| compound | symmetry | system | theory | reciprocal of the direction-averaged inverse hole effective mass [mₑ] | median of the optical transition energies [eV] | strain energy per atom [meV/atom] | mean in-plane normal stress in the tension-positive convention [GPa] |
|---|---|---|---|---|---|---|---|
| BaPb2Te3 | P-3m1, No. 164 | -0.5% biaxial strain in the (0001) plane | DFT-r2SCAN | 0.313 | 3.214 | 0.354 | -0.271 |